{"formula": "KLaAu2Bi2", "sg": "P-3m1", "xc": "r²SCAN+rVV10", "energy above the convex hull [meV per atom]": 11, "cohesive energy Ec [eV/atom]": 3.67, "electronic DOS g(EF) [per eV per atom]": 0.20, "bare electronic specific heat coefficient γ [mJ/(mol K²)]": 2.76, "theoretical density [g/cm³]": 8.98, "heat of formation with spin-orbit effects included [eV/atom]": -0.682}
{"formula": "YAuSb", "sg": "P63/mmc", "xc": "r2SCAN", "energy above the convex hull [meV per atom]": 12, "cohesive energy Ec [eV/atom]": 4.35, "electronic DOS g(EF) [per eV per atom]": 0.04, "bare electronic specific heat coefficient γ [mJ/(mol K²)]": 0.27, "theoretical density [g/cm³]": 9.17, "heat of formation with spin-orbit effects included [eV/atom]": -0.998}